| Crystal | Space group | System | Method | Remark | net magnetization [μB/atom] |
|---|---|---|---|---|---|
| Ga3PtBa3 | C2/m | - | DFT-r2SCAN | - | 0.00 |
| Mo3FrO8 | P-3m1 | - | r²SCAN+U | - | 0.00 |
| Pt5Rh4Mn4 | I4/m | - | DFT-r2SCAN | - | 0.00 |
| Ta2Mn | I4/mmm | - | DFT-r2SCAN | - | 0.00 |
| Ag2SiS3 | Cmc21 | - | DFT-HSE06 | - | 0.00 |
| VAgSrTe3(010) surface | P21/m | 8.4 Å thick | DFT-PBEsol | - | 0.33 |
| Sc2Zn3N4 | P63/mmc | - | DFT-r2SCAN | - | 0.00 |
| AgPd2S3 | P-3m1 | - | DFT-r2SCAN | - | 0.00 |
| RuAg3O4 | P4122 | - | DFT-r2SCAN | - | 0.00 |
| IrSiO4 | C2 | - | DFT-r2SCAN | - | 0.00 |
| ferrous dihydrogen pyrophosphate | C2/c | - | r²SCAN+U | - | 0.00 |
| VSiC2 | Pmn21 | on the lattice of WSiC2 | DFT (LDA) | - | 0.00 |
| AlCdCrF6 | P312 | - | DFT-PBEsol | doubtful: it relaxed to a cell whose proportions differ from the given one's by over 8% | 0.33 |
| GaV2N | R3m | - | DFT-r2SCAN | - | 0.00 |
| In2NiSc3 | P4/mmm | - | DFT-r2SCAN | - | 0.10 |
| Mg3Co4ZnGe3Sb | P4/nmm | - | DFT-r2SCAN | - | 0.00 |